Simulation summary

1. MnTeO5 (P-1): r2SCAN+U cell volume V (Z = 2) 145.0 Å³
2. Cu4TiS4 (No. 121): DFT-r2SCAN unit-cell volume (Z = 2) 309.2 Å³
3. hcp Rh (No. 194): PET-OMAD-S (machine-learned potential) unit cell volume 26.95 Å³, number of atoms in the cell 2
4. CePt2 (No. 227): LAK unit cell volume (Z = 8) 491.5 Å³, volume per atom 20.48 Å³
5. PbSbO2Br (No. 107): MACE-MPA-0 (machine-learned potential) unit cell volume (Z = 2) 206.7 Å³
6. Bi2FeO5 (No. 90): r2SCAN+U unit cell volume (Z = 4) 417.0 Å³, volume per atom 13.03 Å³
7. W2IrNi (Pmm2): DFT-PBEsol unit cell volume 55.76 Å³, number of atoms in the cell 4, volume per atom 13.94 Å³
8. Sc4Mn5RuSn2 (C2/m): DFT-r2SCAN conventional cell volume (24 atoms) 429.1 Å³
9. WMn2B4 (No. 71): DFT-r2SCAN cell volume 119.6 Å³, number of atoms in the cell 14
10. rock-salt LaP (Fm-3m): MACE-MPA-0 (machine-learned potential) cell volume 222.3 Å³, number of formula units Z 4
11. NbCr3C4 (No. 221): PET-OMat-S (machine-learned potential) unit cell volume (Z = 1) 76.49 Å³
12. BaSrTi2O6 (P4/mmm): DFT-PBEsol volume of the conventional unit cell 121.8 Å³, number of atoms in the cell 10
13. K2AgBSe4 (No. 2): r2SCAN+rVV10 cell volume V 428.0 Å³, number of atoms in the cell 16
14. Na2Sn(OH)6 (No. 148): r2SCAN+rVV10 unit cell volume (hexagonal axes) 416.2 Å³, number of formula units Z 3
15. CsSc3Zr2N6 (P-3m1): DFT-PBEsol unit cell volume (Z = 1) 157.3 Å³, volume per atom 13.11 Å³
16. β-MnB: PET-OMat-S (machine-learned potential) volume of the conventional unit cell (8 atoms) 67.04 Å³
17. Ag2HfO3 (R-3c): DFT-r2SCAN unit cell volume (hexagonal axes) 2147 Å³, number of formula units Z 24, volume per atom 14.91 Å³
18. TaNbC2 (P-6m2): MACE-MPA-0 (machine-learned potential) cell volume V 46.88 Å³, number of formula units Z 1
19. Zr4O (No. 221): DFT-r2SCAN cell volume 94.10 Å³, number of atoms in the cell 5
20. Ir5Rh4 (No. 71): SevenNet-l3i5 (machine-learned potential) volume of the conventional unit cell (18 atoms) 261.3 Å³
21. CdIn4Sb4S (No. 160): PET-OMAD-S (machine-learned potential) volume of the unit cell (hexagonal axes) 982.6 Å³, number of atoms in the cell 30
22. In4Al2AsSb5 (No. 5): DFT-r2SCAN unit cell volume (Z = 2) 765.5 Å³
23. ordered Cd0.25Zn0.5Hg0.25Se (No. 82): DFT-r2SCAN volume of the conventional unit cell (16 atoms) 411.9 Å³
24. antifluorite Li2Te: r2SCAN+D3 unit cell volume (12 atoms) 267.2 Å³
25. SnNb3S6 (No. 182): r2SCAN+rVV10 unit cell volume (20 atoms) 419.0 Å³
26. Sn2P2Se6 (P21/c): r2SCAN+rVV10 conventional cell volume 516.8 Å³, number of atoms in the cell 20
27. MnGeP2 (I-42d): PBE+U unit-cell volume 351.2 Å³, number of formula units Z 4
28. ZrNbO4 (No. 166): DFT-PBEsol unit cell volume (hexagonal axes, Z = 3) 187.2 Å³
29. AlZr3Si2Se3 (No. 25): DFT-r2SCAN unit cell volume (Z = 2) 341.1 Å³
30. MAX-phase Mo2GaC: DFT-PBEsol unit cell volume (8 atoms) 104.3 Å³
31. GeSi2N4 (I-42d): SevenNet-0 (machine-learned potential) unit-cell volume (Z = 4) 289.2 Å³
32. BaTeH6 (No. 5): WC unit cell volume (Z = 2) 214.7 Å³